Simulation summary

WMn3B4 (Pm) by r²SCAN → elastic constant (C46) -14.8 GPa
AgSnF6 (silver tin fluoride) (P-1) by r²SCAN → mean Bader basin volume (Ag) 15.2 Å³, mean Bader basin volume (Sn) 9.3 Å³, mean Bader basin volume (F) 15.3 Å³
NiPt intermetallic (Pmma) by r²SCAN → elastic constant (C44) 102 GPa, elastic constant (C55) 8.2 GPa, elastic constant (C66) 93.0 GPa
VZrS4 (vanadium zirconium sulfide) (I-4) by r²SCAN → largest spin moment on one atom 1.005 μB
CaZn(AsO4)F (C2/c), holes by r²SCAN with spin–orbit coupling → Seebeck coefficient at 900 K (doping 1e+18 per cm³) 832 μV/K, Seebeck coefficient at 900 K (doping 1e+19 per cm³) 634 μV/K, Seebeck coefficient at 900 K (doping 1e+20 per cm³) 435 μV/K, Seebeck coefficient at 900 K (doping 1e+21 per cm³) 236 μV/K
P63mc AlN(11-20) on P-3m1 SrMg2N2(10-11), fit 3 by r²SCAN+rVV10 with HSE06 band edges → valence offset (film less substrate) -1.18 eV, conduction offset (film less substrate) 1.52 eV
CsAg2P (cesium silver phosphide) (I41/amd), on the lattice of CsAu2P by r²SCAN → calculated smallest direct gap 1.522 eV
YZn5Ga2 intermetallic (Immm) by r²SCAN → resistivity times mean free path along worst axis 18.6 ×10⁻¹⁶ Ω m²
Ca4Ni3C5 (calcium nickel carbide) (C2/m), p-type conduction by HSE06 with spin–orbit coupling → Seebeck coefficient at 300 K (doping 1e+20 per cm³) 0 μV/K, Seebeck coefficient at 300 K (doping 1e+21 per cm³) -2 μV/K
β-(Al0.375Ga0.625)2O3/β-(Al0.25Ga0.75)2O3 heterojunction, coherently strained to (−201)-oriented β-Al1.5Ga0.5O3 by a dielectric-dependent hybrid with spin–orbit coupling (remark: this method failed a lab check: barrier for holes) → hole barrier from the first layer into the second -0.097 eV
C16H12BrNO3 (P21) by r²SCAN+rVV10 → energy of formation -0.16 eV/atom
amorphous Si0.73Mg0.27O0.399N0.888 by r²SCAN (remark: a learned potential made the glass) → static dielectric constant 9.296
Rb2ZnF6 (rubidium zinc fluoride) (Fm-3m) by vdW-DF-cx → bulk modulus 18 GPa
orthorhombic BiSbSe3, selenium-on-antimony antisite, in the growth that favours it most by r²SCAN+rVV10 with HSE06 band edges → formation energy with Fermi level at valence band top (charge +1) 0.24 eV, formation energy with Fermi level at valence band top (charge 0) 0.97 eV, formation energy with Fermi level at valence band top (charge -1) 1.78 eV
LiAgMgCl4 (lithium silver magnesium chloride) (Imma) by r²SCAN → nearest neighbours (Mg–Cl) 2.48 Å, nearest neighbours (Ag–Cl) 2.52 Å, nearest neighbours (Li–Cl) 2.53 Å
RuNi2Cu2 (Imm2) by GGA-PBEsol → volume 11.4 Å³/atom